Simulation summary

When HfTaN2 (space group P-6m2, #187) is calculated with DFT (LDA), the unit cell volume (4 atoms) is 42.56 Å³.
We ran SevenNet-l3i5 (machine-learned potential) on Nb2CN (space group R-3m, #166) and found that its volume of the conventional unit cell (hexagonal axes, 24 atoms) is 269.5 Å³.
When Ti3Te7 (space group P21/m) is calculated with r2SCAN+rVV10, the unit cell volume is 1753 Å³ and the number of atoms in the cell is 60.
We ran DFT-PBEsol on SnGePb (space group Imm2, #44) and found that its conventional cell volume is 389.2 Å³, its number of atoms in the cell is 12 and its volume per atom is 32.43 Å³.
We ran DFT-r2SCAN on KU2Te6 (space group Immm, #71) and found that its unit cell volume is 630.9 Å³ and its number of atoms in the cell is 18.
When Mg4ZnCd2O7 (space group Cm, #8) is calculated with r2SCAN+rVV10, the unit-cell volume (Z = 2) is 293.5 Å³.
When Ir4B (space group P2_1/m, #11) is calculated with DFT-r2SCAN, the unit-cell volume (Z = 2) is 131.3 Å³.
We ran RPBE on double perovskite Ba2FeMoO6 and found that its unit cell volume is 553.9 Å³ and its number of atoms in the cell is 40.
When Ga5IrSi3O15 (space group P21/m) is calculated with DFT-HSE06, the conventional cell volume (48 atoms) is 551.5 Å³ and the volume per atom is 11.49 Å³.
We ran DFT-PBE on K2PtCl6-type Rb2HfCl6 and found that its volume of the unit cell is 1102 Å³ and its number of formula units Z is 4.
We ran DFT (LDA) on InScAl3N5 (space group R3m, #160) and found that its unit cell volume (hexagonal axes, 30 atoms) is 356.8 Å³.
We ran rVV10 on C32H34N2O2Te2 (space group P-1, #2) and found that its cell volume V (Z = 1) is 664.1 Å³.
We ran rev-vdW-DF2 on defect chalcopyrite ZnGa2S4 (space group I-4, #82) and found that its cell volume (14 atoms) is 292.5 Å³.
We ran vdW-DF2 on CoPt3Si8 (space group Pm-3m, #221) and found that its volume of the conventional unit cell is 203.2 Å³ and its number of formula units Z is 1.
When VNiB2 (space group Pnma, #62) is calculated with DFT-PBE, the unit cell volume (Z = 4) is 139.4 Å³.
When Mg4Al6O13 (space group I-43m) is calculated with DFT-r2SCAN, the volume of the conventional unit cell (46 atoms) is 572.7 Å³ and the volume per atom is 12.45 Å³.
We ran DFT-r2SCAN on Ca2Pt7InAs3 (space group I-4m2, #119) and found that its unit cell volume (Z = 2) is 478.4 Å³ and its volume per atom is 18.40 Å³.
When KSrTiNbO6 (space group F-43m, #216) is calculated with r2SCAN+rVV10, the conventional cell volume is 490.8 Å³, the number of formula units Z is 4 and the volume per atom is 12.27 Å³.
When TaMo2 (space group Fmmm, #69) is calculated with DFT (LDA), the unit-cell volume is 187.9 Å³ and the number of formula units Z is 4.
When Li2NbO2N (space group C2/c) is calculated with DFT-r2SCAN, the volume of the unit cell (Z = 4) is 231.1 Å³ and the volume per atom is 9.630 Å³.
We ran r2SCAN+D3(BJ)-ATM on Sr2TiRuO6 (space group Fm-3m, #225) and found that its volume of the unit cell (Z = 4) is 477.4 Å³.
We ran PET-OMAD-S (machine-learned potential) on LaAlTe2 (space group Pm, #6) and found that its conventional cell volume (4 atoms) is 113.7 Å³.
When CdSnNP (space group P3m1, #156) is calculated with PET-OMat-S (machine-learned potential), the volume of the unit cell is 83.25 Å³, the number of atoms in the cell is 4 and the volume per atom is 20.81 Å³.
When In4AlN2Sb3 (space group R3m, #160) is calculated with DFT (LDA), the volume of the unit cell (hexagonal axes, Z = 3) is 728.3 Å³.
We ran DFT-r2SCAN on W2RhCo (space group I4/mmm, #139) and found that its unit cell volume (8 atoms) is 110.3 Å³.
We ran DFT-r2SCAN on Sc3Be8Si2P6 (space group P-3m1) and found that its unit cell volume (19 atoms) is 286.9 Å³.
When La5Ru2Au (space group I4/mcm) is calculated with DFT-r2SCAN, the cell volume V is 881.3 Å³ and the number of atoms in the cell is 32.
We ran DFT-r2SCAN on Hf4MgGaN2 (space group P-6m2) and found that its volume of the conventional unit cell (Z = 1) is 129.5 Å³.
We ran DFT-r2SCAN on HfZr2N4 (space group C2/m) and found that its unit cell volume is 187.6 Å³ and its number of formula units Z is 2.
When NbRh2Zn (space group Fmmm, #69) is calculated with DFT-PBEsol, the cell volume V is 229.1 Å³ and the number of atoms in the cell is 16.
When In2BAs3 (space group P3m1, #156) is calculated with DFT-PBE, the unit cell volume (6 atoms) is 145.7 Å³.
When MgVAs2O7 (space group P2_1/c, #14) is calculated with r2SCAN+U, the volume of the unit cell is 561.0 Å³, the number of formula units Z is 4 and the volume per atom is 12.75 Å³.